Computed values

P4Se3S3Br6 [R3] | r2SCAN+D4 | total magnetic moment: 0.00 μB per formula unit
triclinic FrRuCl2F4 [P-1] | LDA (remark: not the ground state) | total magnetic moment per formula unit: 3.00 μB
Sc3TiMnP5 [R3m] | r2SCAN+rVV10 | magnetic moment per formula unit: 0.00 μB
rhombohedral CrSb3S8 [R-3m] | vdW-DF-C09 | magnetic moment: 1.60 μB per formula unit
orthorhombic Cu2SiO3 [Cmc2_1] | HSE | magnetic moment: 0.00 μB per formula unit
hexagonal BaPdHg [P-6m2] | r²SCAN | total spin moment: 0.00 μB per formula unit
cubic MnNi2Zn [Fm-3m] | GGA-PBEsol | magnetic moment: 4.29 μB/formula unit
rhombohedral Ag2Mn3VO8 [R-3m] | r²SCAN (remark: another spin order may be lower) | net magnetisation per formula unit: 12.00 μ_B
orthorhombic MnFe3PdNi5 [Pmm2] | r²SCAN (remark: doubtful: it relaxed to a cell whose proportions differ from the given one's by over 8%; another spin order may be lower) | magnetic moment: 16.88 μB/formula unit
rhombohedral RbKSi2H6 [R3m] | GGA-PBE | magnetic moment: 0.00 μB per formula unit
tetragonal Cu2CoAl2 [I4/mmm] | HSE (remark: other calculations of this phase find no net moment) | total spin moment: 2.06 μB per formula unit
rhombohedral Pd2Ni3 [R-3m] | SCAN (remark: other calculations of this phase find no net moment) | magnetic moment: 3.24 μB per formula unit
orthorhombic TiFeO3 [Amm2] | HSE (remark: another spin order may be lower) | total magnetic moment: 4.0 μB per formula unit
K2Ag2SiS4 [Fddd] | r2SCAN+rVV10 | magnetic moment: 0.00 μB per formula unit
orthorhombic WRe2B [Cmcm] | r²SCAN | net magnetic moment: 0.00 μB per formula unit
trigonal Tm3Mg2Al [P-3m1] | r²SCAN (remark: 4f moments left out) | total spin moment per formula unit: 0.00 μB